First-principles data

We ran r2SCAN+rVV10 on ScNbF7 (Imma) and found that its theoretical least direct gap is 1.47 eV.
When the (0001) surface plane of trigonal Fe2Ni7 (P-31m, trigonal) (18.1 Å slab) is calculated with BEEF-vdW, the density of states within about 0.2 eV of the Fermi level is 1.044 states/eV per atom, the spin polarisation near the Fermi level is -71.10 % and the largest spin moment on one atom is 2.698 μB.
We ran r2SCAN on monoclinic TaNbRh2Sn2 (Pm, monoclinic) and found that its electrons per atom (filled shells, Sn 5s) is 1.3, its band centre from the valence band top (filled shells, Sn 5s) is -7.53 eV, its electrons per atom (filled shells, Sn 5p) is 2.9 and its band centre from the valence band top (filled shells, Sn 5p) is -2.50 eV.
When CuSO4 (Pnma) is calculated with PBE, the spin moment of Cu is 0.58 μB. Measurements on it find an ordered moment of 0.83 μB (for Cu, 4.2 K).